ordered Mg0.8Zn0.2Te in R-3m, no. 166 was studied in r2SCAN, where its cell volume (hexagonal axes, 30 atoms) equals 772.4 Å³.